DFT results

When ZrTa3Al2 (Fmm2) is calculated with DFT (LDA) (remark: doubtful: it includes the strain energy of another functional's geometry), the enthalpy of formation is -0.14 eV atom⁻¹.
We ran HSE06 + spin-orbit coupling on holes in ZrSeS (P3m1) and found that its largest ratio of power factor to scattering time at 300 K with a thermopower of at least 100 μV/K in magnitude is 8.4 ×10¹⁰ W/(m K² s).